Calculated properties

* Au3Cr (Pm-3m, #221): r2SCAN meta-GGA density 15.58 g/cm³, signed distance to the hull of all other phases (positive above) 31 meV atom⁻¹, cohesive energy 3.47 eV/atom, DOS(EF) 0.31 per eV per atom
* PmPbRbCl6 (P-31c, #163): r2SCAN+rVV10 effective mass of holes in the a–b plane 13 m_e, hole effective mass along [001] 18 m_e